Calculated properties

Within DFT-PBEsol, hexagonal AgAlCo2 [P-6m2] is found to have a cell volume (Z = 1) of 50.88 Å³.
InSb was studied in DFT (r2SCAN), where its cell volume equals 282.1 Å³, its number of formula units Z equals 4 and its volume per atom equals 35.26 Å³.
rhombohedral CsF6I [R-3m] was studied in AM05, where its cell volume (hexagonal axes, Z = 3) equals 506.2 Å³.
Within DFT (r2SCAN), UCr4C4 [I4/m] is found to have a cell volume (18 atoms) of 195.5 Å³ and a volume per atom of 10.86 Å³.